Ca6N2Se3 [R-3c, #167] by r2SCAN → electron Frohlich coupling 1.19, electron polaron binding 50 meV, electron polaron mass 0.36 m_e, hole Frohlich coupling 2.05, hole polaron binding 86 meV, hole polaron mass 1.2 m_e
Ga2CuSrSi [Imm2, #44] by r2SCAN → mean Bader basin volume (Sr) 18.0 Å³, mean Bader basin volume (Cu) 16.6 Å³, mean Bader basin volume (Ga) 19.0 Å³, mean Bader basin volume (Si) 21.7 Å³
LaCuZnP2 [P3m1] by r2SCAN → highest phonon frequency 344 cm-1, highest longitudinal phonon frequency at gamma 339 cm-1, mean phonon frequency 178 cm-1, Debye temperature of the mean phonon frequency 342 K, widest phonon gap 41 cm-1, zero point energy 33.2 meV/atom
indium monotelluride [R-3m, #166] by HSE06 with spin–orbit coupling → undoped conductivity over relaxation time (600 K) 0.0016 ×10¹⁸ per Ω m s, undoped conductivity over relaxation time (900 K) 0.042 ×10¹⁸ per Ω m s
Fe5P6O22 [P21, #4] by r²SCAN+U shifted to the HSE06 gap → calculated onset above band gap 0.44 eV, onset of direct absorption at 10 per μm 3.53 eV, direct absorption at 589 nm 0.049 per μm, efficiency of an ideal solar cell 0.5 μm thick by direct absorption 8.9 %
VCoNiPt [Pmmm] by r2SCAN → states at the Fermi level per eV per atom of its element (V 3d) 1.03, states at the Fermi level per eV per atom of its element (Co 3d) 0.83, states at the Fermi level per eV per atom of its element (Ni 3d) 0.54, states at the Fermi level per eV per atom of its element (Pt 5d) 0.29
zinc-blende aluminium phosphide by BEEF-vdW, with its ensemble's spread → formation energy -0.67 eV/atom [experiment: formation enthalpy -39.8 kcal/mol, or -0.863 eV/atom (298 K)]
Cu3PO4 [P-3m1], (0001) surface, ending in 3 O over 3 Cu, from the bulk band edges by HSE06 → surface electron affinity 3.91 eV
magnesium metasilicate ilmenite by r²SCAN+D4 → isotropic shear modulus 137 GPa, isotropic Young's modulus 339 GPa, isotropic Poisson's ratio 0.238, elastic constant C11 471 GPa, elastic constant C12 154 GPa, elastic constant C13 83.5 GPa [experiment: shear modulus 132 GPa (ilmenite, 298 K, Voigt-Reuss-Hill average), Poisson's ratio 0.24 (akimotoite), C11 472 GPa (ilmenite, single crystal), C12 168 GPa (ilmenite, single crystal), C13 70 GPa (ilmenite, single crystal); MgSiO3 (phase not stated): Young's modulus 90 GPa (ceramic)]
amorphous Al3O3N, Ga on Al's site, mean over sites by r2SCAN (remark: the same calculation in HSE06 failed its lab check in oxides; a learned potential made the glass) → transition level above valence band (+1/0) 0.37 eV, transition level above valence band (0/-1) 4.09 eV, transition level above valence band (-1/-2) 2.46 eV, transition level above valence band (0/-2) 3.28 eV
Sr2Ca2AsBiO [I4mm] by HLE17 (remark: doubtful) → hole mass (harmonic mean over directions) 0.362 m_e
cubic ZnAl2O4 (110) on a cubic MgAl2O4 (110) substrate by r²SCAN+rVV10 with HSE06 band edges → valence offset (film less substrate) 0.510 eV, conduction offset (film less substrate) -0.721 eV